Calculated properties

Q: What does r2SCAN+rVV10 with HSE06 band edges give for a vacant Tl site in Tl2GeSe3 (space group P-1, no. 2) (2i, frac. coords. 0.25 0.18 0.89, growth conditions minimizing the defect's E_form)?
A: The formation energy with Fermi level in mid gap is 0.37 eV.

Q: What does r2SCAN with HSE06 band edges give for Sb on Si's site in alpha-quartz SiO2 (space group P3221) (in the growth that favours it most)?
A: The formation energy with Fermi level in mid gap is 2.43 eV.

Task: estimate the r2SCAN+rVV10 with HSE06 band edges result for a vacant Bi site in rhombohedral BiI3 (in equilibrium with the host's decomposition products).
Answer: formation energy with Fermi level in mid gap 2.53 eV

Task: estimate the r2SCAN+rVV10 with HSE06 band edges result for substitutional As in orthorhombic black P (defect formation energy minimized over growth conditions).
Answer: formation energy with Fermi level in mid gap 0.10 eV

Task: estimate the r2SCAN with HSE06 band edges result for a Br dopant on a Se site in ullmannite-type IrSbSe (defect formation energy minimized over growth conditions) (remark: further charges may be stable).
Answer: formation energy with Fermi level in mid gap 1.33 eV

Task: estimate the r2SCAN with HSE06 band edges result for F on O's site in Ca2Pt3O8 (space group R-3m) (site 18h at 0.15 0.85 0.24, in equilibrium with the phases into which the crystal would decompose).
Answer: formation energy with Fermi level in mid gap 2.27 eV

Task: estimate the r2SCAN+rVV10 with HSE06 band edges result for Se on Mo's site in MoSeS (space group P-3m1) (in the growth that favours it most) (remark: further charges may be stable).
Answer: formation energy with Fermi level in mid gap 3.56 eV

Task: estimate the r2SCAN with HSE06 band edges result for interstitial H in BeZnSi2P4 (space group I-4) (in the growth that favours it most).
Answer: formation energy with Fermi level in mid gap 1.77 eV

Task: estimate the r2SCAN with HSE06 band edges result for F on O's site in Cu2GaAlO4 (space group P-3m1) (site 2d at 1/3 2/3 0.09, in the growth that favours it most).
Answer: formation energy with Fermi level in mid gap 1.99 eV

Q: What does r2SCAN with HSE06 band edges give for a vacant Li site in Li3DySb2 (space group P-3m1, no. 164) (Wyckoff 1a (0, 0, 0), at the chemical potential limit that most favors the defect) (remark: Its formation energy is below zero at every Fermi level, so either the crystal takes up this defect in bulk, or a competing phase that would limit it isn't listed)?
A: The formation energy with Fermi level in mid gap is -0.23 eV.

Q: What does r2SCAN with HSE06 band edges give for Li on Ca's site in CaPdP2O7 (space group Imma) (in the growth that favours it most)?
A: The formation energy with Fermi level in mid gap is 0.09 eV.

Q: What does r2SCAN with HSE06 band edges give for a vacant Sb site in IrSb2 (space group P21/c, no. 14) (Wyckoff 4e, fractional coordinates (0.35, 0.13, 0.62), defect formation energy minimized over allowed chemical potentials) (remark: further charges may be stable)?
A: The formation energy with Fermi level in mid gap is 2.81 eV.

Task: estimate the r2SCAN with HSE06 band edges result for C on N's site in LaMg2NbN4 (space group Pmn21) (site 2a at 0 0.14 0.53, in the growth that favours it most).
Answer: formation energy with Fermi level in mid gap 1.61 eV

Q: What does r2SCAN+rVV10 with HSE06 band edges give for a Sb-on-Al antisite defect in ordered AlSb0.25As0.75 (space group P-43m, no. 215) (defect formation energy minimized over growth conditions)?
A: The formation energy with Fermi level in mid gap is 1.72 eV.

Q: What does r2SCAN+rVV10 with HSE06 band edges give for a S dopant on a N site in C6H5Cu2N5 (space group P21/c, no. 14) (4e (0.29, 0.06, 0.78), μi from equilibrium with the host's decomposition phases) (remark: further charges may be stable)?
A: The formation energy with Fermi level in mid gap is 2.37 eV.

Q: What does r2SCAN+rVV10 with HSE06 band edges give for a S dopant on a P site in InP (defect formation energy minimized over growth conditions) (remark: further charges may be stable)?
A: The formation energy with Fermi level in mid gap is -0.01 eV.

Q: What does r2SCAN+rVV10 with HSE06 band edges give for Al on Zn's site in MgZnSe2 (space group Pmn21) (in the growth that favours it most)?
A: The formation energy with Fermi level in mid gap is -0.32 eV.

Task: estimate the r2SCAN with HSE06 band edges result for a vacant Sb site in Sb2O3 (space group Pccn, no. 56) (defect formation energy minimized over growth conditions).
Answer: formation energy with Fermi level in mid gap 1.42 eV

Q: What does r2SCAN with HSE06 band edges give for a vacant Ga site in defect chalcopyrite ZnGa2Se4 (Wyckoff position 2b at (0, 0, 0.5), most favourable chemical potential limit for the defect) (remark: further charges may be stable)?
A: The formation energy with Fermi level in mid gap is 2.07 eV.

Task: estimate the r2SCAN+rVV10 with HSE06 band edges result for a Cd-on-Mg antisite defect in Mg2Cd2TeSe3 (space group C2, no. 5) (defect formation energy minimized over growth conditions) (remark: Its formation energy is below zero at every Fermi level, so either the crystal takes up this defect in bulk, or a competing phase that would limit it isn't listed).
Answer: formation energy with Fermi level in mid gap -0.12 eV

Q: What does r2SCAN with HSE06 band edges give for O vacancy in In3GaO6 (space group R-3) (site 18f at 0.02 0.2 0.4, in the growth that favours it most) (remark: further charges may be stable)?
A: The formation energy with Fermi level in mid gap is -1.16 eV.

Task: estimate the r2SCAN with HSE06 band edges result for a N dopant on a S site in ordered Mg0.8Cd0.2S (space group I-4m2, no. 119) (4f position, fractional coordinates 0, 0.5, 0.65, optimal growth conditions for forming this defect) (remark: further charges may be stable).
Answer: formation energy with Fermi level in mid gap 2.49 eV

Q: What does r2SCAN with HSE06 band edges give for a Mg dopant on an Al site in GaAlO3 (space group Pna21, no. 33) (Wyckoff 4a (0.19, 0.16, 0.41), at the chemical potential limit that most favors the defect) (remark: further charges may be stable)?
A: The formation energy with Fermi level in mid gap is 0.70 eV.

Q: What does r2SCAN with HSE06 band edges give for Br on Se's site in chalcopyrite AgAlSe2 (space group I-42d) (in the growth that favours it most) (remark: further charges may be stable)?
A: The formation energy with Fermi level in mid gap is 0.87 eV.